r²SCAN+rVV10 run on t-ZrO2(100) on a tetragonal CuAlS2(110) substrate finished: ideal work of separation = 1.76 J m-2, minimum interfacial distance = 1.83 Å, interface dipole (ID) = -2.94 eV
r²SCAN+rVV10 run on Sr3BaS4 in P4/mmm finished: one-dimensional rms displacement of Ba atoms at 298 K = 0.090 Å, one-dimensional rms displacement of Sr atoms at 298 K = 0.096 Å, one-dimensional rms displacement of S atoms at 298 K = 0.098 Å
r²SCAN with HSE06 band edges run on AlVO4 in C2/m, N on O's site, site 4i at 0.14 0 0.01 (remark: further charges may be stable) finished: zero-phonon line energy E_ZPL for capture of an electron by the defect with charge 0 = 1.98 eV, lattice relaxation energy for electron capture by the 0 charge state = 1.00 eV, average phonon energy ⟨ħω⟩ for electron trapping at a defect of charge 0 = 84 meV, S (Huang–Rhys, lower bound) for e⁻ capture at q = 0 = 11.9, configuration-coordinate crossing-point barrier for electron capture by the 0 charge state = 0.24 eV, photoluminescence peak energy for radiative recombination of a conduction-band electron with the defect in charge state 0 = 0.98 eV
r²SCAN run on CuSbTe2 (copper antimony ditelluride) in Pnma finished: bulk modulus K = 35 GPa
r²SCAN run on SnZrIr2 in P6_3/mmc finished: (ρλ)_max (worst transport axis) = 18.7 ×10⁻¹⁶ Ω m²
r²SCAN with HSE06 band edges run on YAG (YAG), Ru_Y center, in the growth regime where the defect forms most readily finished: E_f(q = +1, E_F = E_VBM) = -0.20 eV, E_f(q = 0, E_F = E_VBM) = 2.33 eV, E_f(q = -1, E_F = E_VBM) = 6.28 eV, E_f(q = -2, E_F = E_VBM) = 11.54 eV
r²SCAN+D3 run on AgVO2(IO3)2 in Pccn finished: computed minimum direct band gap = 1.48 eV
r²SCAN run on In3CuAs2S2 in P-4m2, lattice fixed to that of CuIn3P2S2 (remark: without LO-TO splitting) finished: highest-frequency Γ mode without LO–TO splitting = 318 cm⁻¹
GAM run on SrBa2Li3P3 in R32 finished: isotropic aggregate V_S = 2.501 km/s, Debye characteristic temperature from elastic data = 282.1 K
r²SCAN run on GaRuMnV in P4mm finished: optical reflectivity R at 450 nm = 53 %, optical reflectivity R at 550 nm = 55 %, optical reflectivity R at 633 nm = 56 %, optical reflectivity R at 650 nm = 55 %
HSE06 run on Y2CS in P6_3/mmc finished: lowest optical phonon frequency at Γ (imaginary shown as negative) = 65.75 cm⁻¹
HSE06 run on Ag2ZnI4 (silver tetraiodozincate) in Pmn2_1, Bi_Zn center, 1/4 substitution finished: computed largest spacing between adjacent energy levels near the Fermi level = 1.392 eV, computed energy gap between occupied and unoccupied states = 1.392 eV, net spin magnetic moment per cell = 1 μ_B, largest on-site spin moment = 0.450 μ_B
r²SCAN run on Bi2Pt5 in C2/c finished: DOS at the Fermi level = 0.55 per eV per atom
r²SCAN run on SnHfBiO6 in P4_2nm finished: interband ε_2 at 0.5 eV = 0.67, interband ε_2 at 0.75 eV = 0.01, interband ε_2 at 1 eV = 0.00, interband ε_2 at 1.25 eV = 0.00, interband ε_2 at 1.5 eV = 0.06, interband ε_2 at 2 eV = 2.2
r²SCAN run on NiLa3Si3 in Imm2 finished: (ρλ)_max (worst transport axis) = 90.8 ×10⁻¹⁶ Ω m², current spin polarization = 31 %
r²SCAN run on Zn(NO3)2 in R-3 finished: elastic shear modulus = 18.1 GPa, elastic modulus (E) = 47.9 GPa, lateral contraction ratio ν = 0.32, density ρ = 3.10 g cm⁻³, bulk modulus B = 44.5 GPa, universal elastic anisotropy (A_U) = 0.79
r²SCAN run on SrSi deposited on Ge(110) finished: specific interface energy γ_i = 0.08 J m-2
r²SCAN run on Nb11Hf in Cmmm finished: bulk modulus K = 165 GPa
r²SCAN run on IrCu7 in P4/mmm, neutral Ir vacancy, 32-atom cell, Cu-rich finished: defect formation energy = 1.18 eV
r²SCAN run on AlZnCu6Sr2 in C2/m finished: Fermi-level DOS projected onto Sr 4d orbitals (per eV per Sr atom) = 0.56, Fermi-level DOS projected onto Cu 3d orbitals (per eV per Cu atom) = 0.093, Fermi-level DOS projected onto Zn 3d orbitals (per eV per Zn atom) = 0.008, Fermi-level DOS projected onto Al 3p orbitals (per eV per Al atom) = 0.66
MACE-MPA-0 (machine-learned potential) run on Cu2Ni3Y in P6/mmm, (0001) plane strained biaxially by +1.5%, remaining dimensions unchanged finished: lowest optical phonon frequency at Γ (imaginary shown as negative) = 57.86 cm⁻¹
HSE06 + spin-orbit coupling run on BiSiTe3 in R-3 finished: Seebeck tensor component S_aa at 300 K without doping = -464 μV K⁻¹, Seebeck tensor component S_aa at 600 K without doping = -268 μV K⁻¹, Seebeck tensor component S_aa at 900 K without doping = -166 μV K⁻¹, undoped c-axis Seebeck coefficient at 300 K = 395 μV K⁻¹, undoped c-axis Seebeck coefficient at 600 K = 345 μV K⁻¹, undoped c-axis Seebeck coefficient at 900 K = 314 μV K⁻¹
r²SCAN run on BeS (beryllium sulfide) in P6_3mc, at a temperature of 300 K finished: third-order anharmonic force in classically sampled thermal configurations as a percent of the harmonic force = 15, four-phonon percentage of the total scattering rate of heat-carrying phonons = 5, coherences' conductivity κ_C as a percentage of total lattice thermal conductivity = 2
r²SCAN shifted to the HSE06 gap run on Ac2(CN2)NCl in Cmmm finished: direct absorption onset at α = 1 μm⁻¹ = 3.57 eV, computed excess of the optical onset over the energy gap = 0.95 eV, direct absorption onset at α = 10 μm⁻¹ = 4.25 eV, direct absorption coefficient at 589 nm = 0.00 per μm, maximum theoretical PV efficiency for a 0.5-micrometer-thick absorber (direct absorption only) = 0.7 %
r²SCAN run on La4AuGaO in Cmcm finished: plasmonic figure of merit −ε′/ε″ at 633 nm = 0.12, solar energy absorption of an opaque layer = 45 %, visible light transmittance of a 10 nm film = 29 %, energy width ΔE of the hyperbolic window = 0.00 eV, avg. Im ε_inter for λ from 800 to 2500 nm = 37
r²SCAN run on Zn8Cu5 in I-43m finished: unscreened intraband plasma energy = 6.07 eV, lowest plasmon energy = 13.66 eV, plasmonic figure of merit −ε′/ε″ at 633 nm = 0.68, solar energy absorption of an opaque layer = 30 %, visible light transmittance of a 10 nm film = 17 %, avg. Im ε_inter for λ from 800 to 2500 nm = 39
Tersoff (force field) run on GeSi3 in Cc, uniaxial strain ∥ [100]: -1.5% finished: strain energy E_s = 1.409 meV/atom, longitudinal stress in uniaxial tension (+) or compression (−) = -1.591 GPa
r²SCAN+rVV10 run on glassy Ga–Ge–Se (8 at.% Ga, 11 at.% Ge and 81 at.% Se) (remark: a learned potential made the glass) finished: density ρ = 4.26 g cm⁻³
r²SCAN+rVV10 run on SiSe2 (silicon diselenide) in P-4m2 finished: in-plane (ab) hole effective mass = 0.53 m0
r²SCAN run on Pt3Gd in Pm-3m, 155Gd nuclear gamma resonance (NGR) spectrum finished: Gd Mössbauer isomer shift with respect to a source in SmPd3 = 0.14 mm/s, Gd quadrupole interaction eQV_zz = 0.00 mm/s
HSE06 run on Cs4I3Cl in Cmmm finished: computed minimum direct band gap = 4.91 eV, computed band gap with SOC = 4.63 eV, computed direct gap E_g,dir with spin-orbit coupling included = 4.63 eV
r²SCAN with HSE06 band edges run on Cu3AsS4 in Pmn2_1, Cu_As center, in the growth regime where the defect forms most readily (remark: further charges may be stable) finished: E_f(q = -2, E_F = E_VBM) = 1.89 eV